- Rh2In3 (P-3m1), (0001) surface, 21.9 Å film: r2SCAN surface formation energy 1.01 J/m2
- NaPdNp2Se4 (Cmcm, #63): r2SCAN selenium 4p band centre (filled states only, Fermi level at zero) -3.09 eV
- CaLaPd5Ga2 (P4/mmm, #123): r2SCAN imaginary part of the interband dielectric function at 3 eV 8.8, imaginary part of the interband dielectric function at 5 eV 7.2
- NaMgPuCl6 (P-31c, #163): r2SCAN+rVV10 E above hull 38 meV per atom, cohesive energy (E_coh) 3.91 eV/atom, density 3.61 g/cc, energy of formation including the spin-orbit interaction -2.288 eV/atom
- HfPd2 (P6_222, #180): r2SCAN net magnetic moment μ 0.00 μB per atom
- Li3AuS2 (Ibam, #72), temperature: 300: r2SCAN maximum directional lattice thermal conductivity at 300 K from the Boltzmann transport equation with r2SCAN 3.75 W m⁻¹ K⁻¹, Tr(κL)/3 of the isotopically pure material at 300 K (BTE, r2SCAN functional) 3.24 W m⁻¹ K⁻¹, relative weight of four-phonon processes in the scattering of heat-conducting phonons at 300 K (r2SCAN Boltzmann transport) 11.9 %, phonon mean free path at 50% cumulative lattice thermal conductivity at 300 K (BTE, r2SCAN) 54.6 nm, lattice thermal conductivity κa at 300 K from r2SCAN BTE calculations 3.12 W m⁻¹ K⁻¹, lattice thermal conductivity along the b axis at 300 K (BTE, r2SCAN) 2.78 W m⁻¹ K⁻¹
- Cd2ZnS3 (Imm2), self-trapped hole: r2SCAN (remark: no self-trapped carrier was found) energy gain upon self-trapping 0.00 eV
- orthorhombic AgGaS2, Sr_{Ag} defect: HSE06 (0/+) CTL above the VBM 2.35 eV, (0/+) CTL below the CBM 0.03 eV
- Gd7LuO12 (I2_12_12_1, #24): r2SCAN a-axis electron effective mass 0.63 m₀, effective mass of electrons along the crystallographic b axis 0.64 m₀, me* along c 0.64 m₀
- Hf2Fe2Al (Cmmm): r2SCAN modulus of the Hf atomic spin moment with SO coupling 0.22 μB, modulus of the Fe atomic spin moment with SO coupling 2.11 μB, spin contribution to the total magnetic moment with SOC 3.24 μB per formula unit
- Tl3InSn3S8 (R-3m): r2SCAN+rVV10 bare conduction-electron plasma energy Ep 2.76 eV, minimum unscreened plasma energy over polarizations 2.58 eV, lowest bulk plasmon energy 15.17 eV, solar energy absorption of an opaque layer 70 %, daylight transmittance of a 10 nm film 53 %, hyperbolic bandwidth 0.00 eV
- Cs4GeSe4 (P4_2/nmc, #137): r2SCAN+rVV10 shifted to the HSE06 gap refractive index extrapolated to infinite wavelength 2.01, ε∞ 4.02, refractive index n (λ = 589 nm) 2.10, birefringence in the long-wavelength limit 0.017, birefringence at 589 nm 0.019, Abbe number 13
- Sr2Pt2Cd (Immm, #71): r2SCAN zz component of the Sr electric-field-gradient tensor in its principal axis system -5.76 ×10²¹ V/m², strontium electric field gradient (EFG) asymmetry parameter 0.86, absolute value of eQV_zz/h at the strontium nucleus 42.5 MHz, maximum strontium nuclear quadrupole resonance (NQR) frequency 6.63 MHz, zz component of the Cd electric-field-gradient tensor in its principal axis system 17.6 ×10²¹ V/m², cadmium electric field gradient (EFG) asymmetry parameter 0.68
- Zn2NiV3O8 (C2, #5): r2SCAN+U E above hull 0.0 meV per atom, density 5.33 g/cc
- amorphous Si81B19 oxynitride with 7% N: r2SCAN+rVV10 (remark: a learned potential made the glass) density 2.183 g/cc, Young's modulus 59.939 GPa, mean cation coordination number 3.783, average bond length 1.594 Å, ΔE_form -2.713 eV/atom
- LiRhO2(0001) covered by PdCu3(111): r2SCAN+rVV10 with HSE06 band edges (remark: this method failed a lab check: a barrier's change between two metals on one substrate) n-type Schottky barrier height 2.22 eV, p-type Schottky barrier height 1.17 eV
- Bi2Te3 (P-3m1, #164): HSE06 + spin-orbit coupling intrinsic σ/τ along the a axis at 300 K 0.48 ×10¹⁸ per Ω m s, intrinsic σ/τ along the a axis at 600 K 3.2 ×10¹⁸ per Ω m s, intrinsic σ/τ along the a axis at 900 K 6.9 ×10¹⁸ per Ω m s, σc/τ (undoped, 300 K) 0.085 ×10¹⁸ per Ω m s, σc/τ (undoped, 600 K) 0.51 ×10¹⁸ per Ω m s, σc/τ (undoped, 900 K) 1.1 ×10¹⁸ per Ω m s
- Ca2PuO4 (Pbam, #55): r2SCAN net magnetic moment μ 0.00 μB per atom
- Cd2TeSe (P-4m2, #115), In_{Cd} defect, in the growth that favours it most: r2SCAN+rVV10 with HSE06 band edges energy of formation for net charge +1 with the electron chemical potential at the VBM -0.91 eV, energy of formation for net charge 0 with the electron chemical potential at the VBM 0.43 eV, energy of formation for net charge -1 with the electron chemical potential at the VBM 2.58 eV
- TeS (P6_3/mmc, #194): SCAN+rVV10 average DOS within approximately ±0.2 eV of the Fermi level 0.584 states/eV per atom, ΔE relative to P1 294.6 meV per atom
- β′-MoO3, +2% biaxial strain in the (001) plane, other dimensions held: PBEsol (remark: doubtful) relative permittivity εr (electronic contribution, averaged over directions) 5.933, zero-frequency electronic refractive index (directional average) 2.436 [expt.: unstrained MoO3 (Pnma): electronic permittivity = 5 (300 K, average over directions), refractive index = 2.3]
- amorphous Si0.59Ta0.41O1.604N0.401: HSE06 (remark: a learned potential made the glass) computed band gap (tail states included) 3.589 eV
- α-MgSO4: r2SCAN wavenumber of the lowest-lying optical phonon at the Brillouin zone centre (negative if imaginary) 105.8 1/cm
- C28H26Si2 (P-1, #2): r2SCAN+rVV10 shear elastic modulus 3.9 GPa, Young's modulus 10.2 GPa, Poisson's ratio (μ) 0.32, density 1.20 g/cc, bulk modulus under hydrostatic loading 8.5 GPa, universal anisotropy 6.3